Calculated properties

TiTa₅Mn₄ (space group P4/mmm, tetragonal) / r²SCAN / nearest neighbours (Ta–Mn) 2.63 Å / nearest neighbours (Ti–Ta) 2.84 Å
Ag5Au4Zn4 (space group I4/m) / r²SCAN / nearest neighbours (Au–Zn) 2.70 Å / nearest neighbours (Ag–Zn) 2.76 Å
La₃Ir₂Cu₂Ge₄ (space group Immm, orthorhombic) / r²SCAN / nearest neighbours (Cu–Ge) 2.39 Å / nearest neighbours (Ir–Ge) 2.51 Å / nearest neighbours (La–Cu) 3.21 Å / nearest neighbours (La–Ge) 3.22 Å
LiCoCrO₄ (space group C2/c, monoclinic) / r2SCAN+U / nearest neighbours (Co–O) 1.87 Å / nearest neighbours (Li–O) 1.90 Å / nearest neighbours (Cr–O) 1.96 Å
KMoH2Br8 (space group P-1) / r2SCAN+U+rVV10 / nearest neighbours (H–Br) 1.46 Å / nearest neighbours (Mo–Br) 2.50 Å / nearest neighbours (K–Br) 3.28 Å
Y3Ni7Rh2 (space group R-3m) / r²SCAN / nearest neighbours (Ni–Ni) 2.49 Å / nearest neighbours (Ni–Rh) 2.52 Å / nearest neighbours (Y–Ni) 2.83 Å / nearest neighbours (Y–Rh) 2.88 Å
La₅ScMg₆ (space group Cmmm, orthorhombic) / r²SCAN / nearest neighbours (Sc–Mg) 3.21 Å / nearest neighbours (La–Mg) 3.32 Å
Mg6IrAg5 (space group Immm) / r²SCAN / nearest neighbours (Mg–Ir) 2.71 Å / nearest neighbours (Mg–Ag) 2.78 Å